First-principles data

According to r2SCAN, Al10Si2O19 (space group Cmc2_1, No. 36) has a volume of the conventional unit cell (Z = 4) of 1337 Å³.

At the LDA level, K4IBrCl2F4 (space group Amm2, No. 38) shows a cell volume of 506.0 Å³, a number of atoms in the cell of 24 and a volume per atom of 21.08 Å³.

At the r²SCAN+D4 level, TaTeSe (space group Pmma, No. 51) shows a cell volume of 302.6 Å³, a number of formula units Z of 4 and a volume per atom of 25.22 Å³.

At the rev-vdW-DF2 level, LaOsGe3 (space group I4mm, No. 107) shows a cell volume V (Z = 2) of 208.3 Å³ and a volume per atom of 20.83 Å³.

At the r2SCAN level, La2Al3Si4 (space group Cmce, No. 64) shows a volume of the unit cell of 713.5 Å³ and a number of atoms in the cell of 36.

According to r²SCAN0, Ba7Sr8CrO16 (space group C2/m) has a unit-cell volume of 1176 Å³ and a number of formula units Z of 2.

According to SCAN+rVV10, chalcopyrite BeSnAs2 (space group I-42d) has a unit-cell volume (16 atoms) of 352.0 Å³.

According to SevenNet-0 (machine-learned potential), TaNbTe8 (space group P422, No. 89) has a cell volume V of 306.3 Å³ and a number of formula units Z of 1.